a film of P6₃/mmc copper scandium oxide (10-10) on Cm ScAl₃N₄(010) [wurtzite (11-20)] was studied in r2SCAN+rVV10, where its work of separation equals 1.50 J/m², its shortest distance across equals 1.75 Å and its interface dipole equals -0.25 eV.